DFT results

compound, symmetry, theory, slope of Eg(T) at T = 300 K [meV/K], zero-point motion correction to the bandgap [meV], ΔEg at 300 K relative to the static-lattice gap [meV], temperature-induced bandgap shift from 0 K to 300 K [meV], orientationally averaged clamped-ion permittivity
Al3InP4, #215, r²SCAN, -0.35, -87, -156, -69, 7.80
NbTa3Li4O12, #146, r²SCAN, -1.07, -695, -876, -181, 4.70